CuZnHgBS4 [I-4] / BEEF-vdW / conduction-band effective mass: 0.15 m_0
CsNa₂Li₃Bi₂ [P3m1, no. 156] / TASK / conduction-band effective mass: 0.21 m_0